Simulation summary

Crystal; Space group; Case; Theory; Electronic heat capacity coefficient γ [mJ/(mol K²)]; expt.
La9Co2NiBi3; P-3m1; -; PBEsol+DMFT; 47.41; -
Ca4Co; Pm-3m; -; PBEsol+DMFT; 15.450; -
TiNb2CN2; I4/mmm; -; PBEsol+DMFT; 5.556; -
intermetallic Sc₂FeCo₃; R-3m; -; PBEsol+DMFT; 55.380; -
V2CS2; P-3m1; sheet, 3 layers; PBEsol+DMFT; 4.265; -
intermetallic MnMo₇; P4/mmm; -; PBEsol+DMFT; 27.128; -
Co2Pt2Ni3; R-3m; -; PBEsol+DMFT; 156.10; -
perovskite GdO₃Ti; -; -; PBEsol+DMFT; 22.930; -
intermetallic YNi₄Cu; F-43m; -; PBEsol+DMFT; 34.458; -
TaV2Ge6; C222; (001) surface, 6.6 Å film; PBEsol+DMFT; 74.043; -
YFePdSi2; I-4m2; (100) surface, 9.9 Å film; PBEsol+DMFT; 17.305; -
indium titanium tin oxide (In₃TiSn₂O₆); C2/c; -; PBEsol+DMFT; 14.77; -
intermetallic V₄W₃; C2/m; -; PBEsol+DMFT; 19.110; -
vanadium copper telluride (V₄CuTe₈); F-43m; -; PBEsol+DMFT; 128.05; -
hafnium chromium nitride (HfCrN); P4/nmm; -; PBEsol+DMFT; 5.256; -
cobalt silicide (Co₂Si₃); -; slab model of the (0001) surface, approximately 9 Å thick, with Ge on the outermost Si sites; PBEsol+DMFT; 11.285; -
scandium titanium tin nitride (Sc₂TiSnN); P4/mmm; -; PBEsol+DMFT; 16.035; -
ZrCo2Ge; Immm; -; PBEsol+DMFT; 27.732; -
rock-salt NbC; Fm-3m; +2% biaxial strain in the (110) plane; PBEsol+DMFT; 1.910; unstrained NbC (Fm-3m): Sommerfeld coefficient = 2.6 mJ/(mol K²) (low-temperature specific heat)
ScCoPdAl; F-43m; (110) surface, 8.7 Å film; PBEsol+DMFT; 6.352; -
Gd2NiZn3; Pmm2; -0.75% uniaxial strain along [010]; PBEsol+DMFT; 11.466; -
WVTe4; Cmm2; -; PBEsol+DMFT; 12.336; -
L21 AlCo₂Nb; -; -; PBEsol+DMFT; 25.992; -
MoSnS2Se2; R3m; at 3 GPa; PBEsol+DMFT; 2.472; -
intermetallic Sc₄PtCo₂Ga; R-3m; -; PBEsol+DMFT; 29.512; -
dinickel phosphide (Ni2P); I4/mcm; -; PBEsol+DMFT; 4.941; -
intermetallic Ti₃Ru; Fm-3m; external pressure of 2.5 GPa; PBEsol+DMFT; 23.464; -
intermetallic YTiZr; P3m1; -; PBEsol+DMFT; 12.822; -
tetragonal dimolybdenum boride (Mo2B); -; -; PBEsol+DMFT; 5.511; Sommerfeld coefficient = 8.52 mJ/(mol K²)
intermetallic TaFeNi₂; P4/mmm; -; PBEsol+DMFT; 24.440; -
intermetallic W₅Mn₃; I4/mmm; in the Fe₅Mn₃ lattice; PBEsol+DMFT; 16.248; -
intermetallic BaRhIrSn₂; I-4m2; biaxially strained by -1.2% in the (100) plane; PBEsol+DMFT; 5.000; -